Calculated properties

Compound  Space group  Functional  ε2^inter(3 eV)  ε2^inter(5 eV)
Ga3HfZr5  P6_3/mcm  DFT (r2SCAN)  19  9.9